First-principles data

DFT (r2SCAN) run on Sc6C2PS3 (space group C2/m) finished: nearest-neighbour Sc–C distance = 2.36 Å, nearest-neighbour Sc–P distance = 2.55 Å, nearest-neighbour Sc–S distance = 2.55 Å
DFT (r2SCAN) run on PdCuAg2 (space group Pmma) finished: nearest-neighbour Pd–Cu distance = 2.60 Å, nearest-neighbour Cu–Ag distance = 2.75 Å, nearest-neighbour Pd–Ag distance = 2.77 Å
r²SCAN+rVV10 run on Dy4Po3S4 (space group C2/m) finished: nearest-neighbour Dy–S distance = 2.67 Å, d_NN(Po–Po) = 3.01 Å, nearest-neighbour Dy–Po distance = 3.16 Å
r²SCAN+rVV10 run on KSnBi (space group P6_3mc) finished: nearest-neighbour Sn–Bi distance = 2.98 Å, nearest-neighbour K–Bi distance = 3.59 Å
DFT (r2SCAN) run on VPd5 (space group Cmmm) finished: nearest-neighbour V–Pd distance = 2.70 Å, d_NN(Pd–Pd) = 2.71 Å
r²SCAN+U run on Cs2Cu3ThF12 (space group C2) finished: nearest-neighbour Cu–F distance = 1.90 Å, nearest-neighbour Th–F distance = 2.25 Å, nearest-neighbour Cs–F distance = 3.14 Å
DFT (r2SCAN) run on Rb2TbHoO4 (space group P2/m) finished: nearest-neighbour Ho–O distance = 2.30 Å, nearest-neighbour Tb–O distance = 2.32 Å, nearest-neighbour Rb–O distance = 2.90 Å
DFT (r2SCAN) run on Na2Pd(NO3)4 (space group P21/c) finished: nearest-neighbour N–O distance = 1.22 Å, nearest-neighbour Pd–O distance = 2.01 Å, nearest-neighbour Na–O distance = 2.37 Å
DFT (r2SCAN) run on La4Rh2Pd (space group I-42d) finished: nearest-neighbour La–Rh distance = 2.79 Å, nearest-neighbour La–Pd distance = 2.93 Å
DFT (r2SCAN) run on double perovskite Gd2MgTiO6 finished: nearest-neighbour Ti–O distance = 1.95 Å, nearest-neighbour Mg–O distance = 2.06 Å, nearest-neighbour Gd–O distance = 2.27 Å
DFT (r2SCAN) run on La2YCoSn (space group P4/mmm) finished: nearest-neighbour La–Co distance = 2.54 Å, nearest-neighbour Y–Co distance = 2.74 Å, nearest-neighbour Y–Sn distance = 3.59 Å
r²SCAN+rVV10 run on K2AlP2S7 (space group C2/m) finished: nearest-neighbour P–S distance = 1.98 Å, nearest-neighbour Al–S distance = 2.37 Å, nearest-neighbour K–S distance = 3.18 Å
DFT (r2SCAN) run on Tl2PdF5 (space group P4/mmm) finished: nearest-neighbour Pd–F distance = 1.96 Å, nearest-neighbour Tl–F distance = 3.00 Å
DFT (r2SCAN) run on HfPt12Sn3 (space group P4/mmm) finished: nearest-neighbour Hf–Pt distance = 2.81 Å, d_NN(Pt–Pt) = 2.81 Å, nearest-neighbour Pt–Sn distance = 2.84 Å
DFT (r2SCAN) run on Fr2DyAgF6 (space group Fm-3m) finished: nearest-neighbour Dy–F distance = 2.17 Å, nearest-neighbour Ag–F distance = 2.47 Å, nearest-neighbour Fr–F distance = 3.29 Å
DFT (r2SCAN) run on Mg2CrPd8 (space group C2/m) finished: nearest-neighbour Mg–Pd distance = 2.67 Å, nearest-neighbour Cr–Pd distance = 2.71 Å, d_NN(Pd–Pd) = 2.74 Å